Computed values

tetragonal TiTaSi₂As₂ (P4mm) by r2SCAN → ratio of absorption cross-section to particle volume for a small sphere suspended in water at wavelengths of 400 to 700 nm 6.9 μm²/μm³, ratio of absorption cross-section to particle volume for a small sphere suspended in water at wavelengths of 700 to 1350 nm 4.6 μm²/μm³
orthorhombic BaSrRhAs (Amm2) by r2SCAN+rVV10 → ratio of absorption cross-section to particle volume for a small sphere suspended in water at wavelengths of 400 to 700 nm 17 μm²/μm³, ratio of absorption cross-section to particle volume for a small sphere suspended in water at wavelengths of 700 to 1350 nm 2.5 μm²/μm³
hexagonal Ti₄InC₂Bi (P6̄m2) by r2SCAN → ratio of absorption cross-section to particle volume for a small sphere suspended in water at wavelengths of 400 to 700 nm 15 μm²/μm³, ratio of absorption cross-section to particle volume for a small sphere suspended in water at wavelengths of 700 to 1350 nm 5.1 μm²/μm³
rhombohedral YSc₃Pd₈Sn₄ (R3̄m) by r2SCAN → ratio of absorption cross-section to particle volume for a small sphere suspended in water at wavelengths of 400 to 700 nm 20 μm²/μm³, ratio of absorption cross-section to particle volume for a small sphere suspended in water at wavelengths of 700 to 1350 nm 6.7 μm²/μm³
tetragonal HfMn₂Ge₂ (I4/mmm) by r2SCAN → ratio of absorption cross-section to particle volume for a small sphere suspended in water at wavelengths of 400 to 700 nm 16 μm²/μm³, ratio of absorption cross-section to particle volume for a small sphere suspended in water at wavelengths of 700 to 1350 nm 6.0 μm²/μm³
Zr5Ir3 (P63/mcm) by r2SCAN → ratio of absorption cross-section to particle volume for a small sphere suspended in water at wavelengths of 400 to 700 nm 12 μm²/μm³, ratio of absorption cross-section to particle volume for a small sphere suspended in water at wavelengths of 700 to 1350 nm 3.9 μm²/μm³
tetragonal Ba₂NiCuN (P4/mmm) by r2SCAN → ratio of absorption cross-section to particle volume for a small sphere suspended in water at wavelengths of 400 to 700 nm 23 μm²/μm³, ratio of absorption cross-section to particle volume for a small sphere suspended in water at wavelengths of 700 to 1350 nm 10 μm²/μm³
tetragonal CaAg₄Al₂ (I4/mmm) by r2SCAN → ratio of absorption cross-section to particle volume for a small sphere suspended in water at wavelengths of 400 to 700 nm 18 μm²/μm³, ratio of absorption cross-section to particle volume for a small sphere suspended in water at wavelengths of 700 to 1350 nm 4.5 μm²/μm³